First-principles data

With r2SCAN, we obtain for Nb2Sn [I4/mmm] a resistivity ρ_a at room temperature of 25 uOhm cm and a resistivity parallel to c at room temperature of 20 uOhm cm.
With r2SCAN, we obtain for BaAu2 [P6/mmm] a resistivity ρ_a at room temperature of 16 uOhm cm and a resistivity parallel to c at room temperature of 32 uOhm cm.
With r2SCAN, we obtain for ordered NiGe0.5Si0.5 [Pmn21] a resistivity ρ_a at room temperature of 11 uOhm cm, an electrical resistivity along the b axis at room temperature of 11 uOhm cm and a resistivity parallel to c at room temperature of 11 uOhm cm.
Calculations on AuC2GaV4 [P-6m2] with r2SCAN yield a resistivity ρ_a at room temperature of 20 uOhm cm and a resistivity parallel to c at room temperature of 57 uOhm cm.
Calculations on hafnium tin carbide MAX phase with r2SCAN yield a resistivity ρ_a at room temperature of 13 uOhm cm and a resistivity parallel to c at room temperature of 27 uOhm cm.
With r2SCAN, we obtain for Ge2HoPd2 [I4/mmm] a resistivity ρ_a at room temperature of 33 uOhm cm and a resistivity parallel to c at room temperature of 13 uOhm cm.
Calculations on Te2Y [P4/nmm] with PBEsol+SOC yield a resistivity ρ_a at room temperature of 20 uOhm cm and a resistivity parallel to c at room temperature of 490 uOhm cm.
Calculations on ThCr2Si2 [I4/mmm] with PBEsol yield a resistivity ρ_a at room temperature of 88 uOhm cm and a resistivity parallel to c at room temperature of 120 uOhm cm.